First-principles data

| crystal | symmetry | method | result |
|---|---|---|---|
| Zr4Al3C6 | P63/mmc | r2SCAN | volume of the unit cell 320.7 Å³; number of formula units Z 2; volume per atom 12.34 Å³ |
| Ti₂Os₃P₂ | R3m | PBEsol+U | volume of the unit cell (hexagonal axes) 301.0 Å³; number of formula units Z 3 |
| Sr₃IrO₆ | P2₁/c | r2SCAN | volume of the unit cell 293.6 Å³; number of formula units Z 2 |
| Cr₃C₂ | Pnma | optB88-vdW | volume of the unit cell (Z = 4) 175.4 Å³ |
| Ti₃AlGe | Pm3̄m | TPSS | volume of the unit cell 99.71 Å³; number of formula units Z 1 |
| ScCuSe₂ | R3̄m | PET-OMat-S (machine-learned potential) | volume of the unit cell (hexagonal axes, 12 atoms) 306.0 Å³ |
| Y2LuScS6 | C2/m | PBEsol | volume of the unit cell 413.7 Å³; number of formula units Z 2 |
| RbYSnBr₆ | P312 | r2SCAN+SOC | volume of the unit cell (9 atoms) 361.3 Å³; volume per atom 40.15 Å³ |